Calculations on rock-salt scandium arsenide with PET-OMAD-S (machine-learned potential) yield a GH of 51.30 GPa, an aggregate Young's modulus Y (VRH) of 129.1 GPa, a stiffness matrix element C11 of 205.3 GPa, a stiffness matrix element C12 of 30.86 GPa, a stiffness matrix element C44 of 35.42 GPa and a ν_VRH of 0.258.
With PET-OMAD-S (machine-learned potential), we obtain for In3AlAs4 (P-4m2) a GH of 25.89 GPa, an aggregate Young's modulus Y (VRH) of 67.13 GPa, a stiffness matrix element C11 of 95.54 GPa, a stiffness matrix element C12 of 24.74 GPa, a stiffness matrix element C13 of 44.29 GPa and a stiffness matrix element C33 of 76.78 GPa.
With PBEsol, we obtain for cubic ordered K₀.₅Rb₀.₅Au (#225) a GH of 10.61 GPa, an aggregate Young's modulus Y (VRH) of 27.49 GPa, a stiffness matrix element C11 of 29.87 GPa, a stiffness matrix element C12 of 18.68 GPa, a stiffness matrix element C44 of 16.26 GPa and a ν_VRH of 0.296.
With PET-OMat-S (machine-learned potential), we obtain for MoWSi4 (Cmmm) a GH of 158.9 GPa, an aggregate Young's modulus Y (VRH) of 380.2 GPa, a ν_VRH of 0.197, a speed of sound (longitudinal, polycrystalline) of 7.267 km/s, a transverse acoustic velocity vT in polycrystalline form of 4.466 km/s and a Debye temperature from elastic wave velocities of 614.4 K.
Calculations on trigonal YAlO₃ (#156) with PET-OMAD-S (machine-learned potential) yield a GH of 31.34 GPa, an aggregate Young's modulus Y (VRH) of 83.23 GPa, a stiffness matrix element C11 of 261.4 GPa, a stiffness matrix element C12 of 128.1 GPa, a stiffness matrix element C13 of 65.28 GPa and a stiffness matrix element C33 of 44.74 GPa.
With r2SCAN+D4, we obtain for GaAlSb2 (R3m) a GH of 33.79 GPa, an aggregate Young's modulus Y (VRH) of 84.47 GPa, a stiffness matrix element C11 of 107.1 GPa, a stiffness matrix element C12 of 33.97 GPa and a stiffness matrix element C13 of 27.73 GPa.
With PBE, we obtain for tetragonal AgNaSe (#129) a GH of 16.44 GPa, an aggregate Young's modulus Y (VRH) of 42.85 GPa, a stiffness matrix element C11 of 61.34 GPa, a stiffness matrix element C12 of 17.85 GPa and a stiffness matrix element C13 of 27.60 GPa.
Calculations on tetragonal Al₂GaAs₃ (#119) with PBEsol yield a GH of 40.58 GPa, an aggregate Young's modulus Y (VRH) of 102.3 GPa, a ν_VRH of 0.261, a calculated Vickers hardness (empirical relation) of 6.128 GPa and a speed of sound (longitudinal, polycrystalline) of 5.453 km/s.